Computed values

| crystal | symmetry | theory | electrical resistivity of a square nanowire 8 nm wide at 300 K (r2SCAN) [μΩ cm] |
|---|---|---|---|
| ZrNi$_{2}$Ga$_{5}$ | I4/mmm | DFT (r2SCAN) | 33.1 |
| B2 YCd | Pm-3m | DFT (r2SCAN) | 40.4 |
| CaNiAsH | P3m1 | DFT (r2SCAN) | 21.6 |
| Pt$_{2}$BeSi$_{3}$ | P-4m2 | DFT (r2SCAN) | 34.1 |